Compound & Symmetry & System & Method & Lowest optical phonon at Γ (negative if imaginary) by a learned potential [cm⁻¹] & Highest phonon at Γ without the LO shift by a learned potential [cm⁻¹] & Lowest phonon among the waves that double the cell (negative if imaginary) by a learned potential [cm⁻¹] & Most imaginary phonon (negative, or 0 if there is none) by a learned potential [cm⁻¹] & Top of the phonon spectrum by a learned potential [cm⁻¹] \\
\hline
Fe2V4O13 & P4/m & - & PET-OMat, harmonic (on a structure that the potential relaxed and DFT didn't) & 23 & 1025 & -28 & -28 & 1170 \\
GdRu2H6 & P6/mmm & element: H & a learned potential, harmonic, on a structure that the potential relaxed and DFT didn't & -70 & 1535 & -87 & -87 & 1535 \\